DFT results

skutterudite-type NiSb₃ by PBEsol+SOC -> resistivity ρ at 300 K 40.0 μΩ-cm